CeSbN (P4/nmm) by r²SCAN → partial DOS of Ce 5d states at EF per eV and Ce atom 0.064, partial DOS of Ce 4f states at EF per eV and Ce atom 1.10, partial DOS of Sb 5s states at EF per eV and Sb atom 0.029, partial DOS of Sb 5p states at EF per eV and Sb atom 0.20, partial DOS of N 2p states at EF per eV and N atom 0.005